Calculated properties

When C10H14N8O5 (Pmmn, #59) is calculated with r2SCAN+rVV10, the volume is 8 Å³ per atom.
We ran HSE06 hybrid DFT on Ag5Cu3 (P4/mmm, #123) (ε_[110] = -0.75%, uniaxial) and found that its volume is 16 Å³ per atom.
When copper(II) iodide (P4_2/nmc, #137) is calculated with r2SCAN+rVV10, the density is 5.51 g/cm³, the cohesive energy is 2.49 eV/atom and the states at Fermi level is 0.95 per eV per atom.
We ran r2SCAN meta-GGA on NaBi3O4Br2 (Amm2, #38) and found that its electron mass (along b) is 0.37 m_e, its electron mass (along a) is 0.39 m_e and its electron mass (along c) is 3.5 m_e.
We ran r2SCAN meta-GGA on CaY5Ru4 (P4/mmm) and found that its volume is 23 Å³ per atom.
We ran r2SCAN's bands fitted to HSE06's (with spin-orbit coupling) on O1-NiO2 (P-3m1) and found that its band gap of the bands used, in HSE06 with spin-orbit coupling is 2.48 eV.
We ran BEEF-vdW on YReCo4 (F-43m) and found that its net moment is 1.3 μB per atom.
When NiMnP2O7 (C2, #5) is calculated with r2SCAN+U and HSE06, the static permittivity is 10.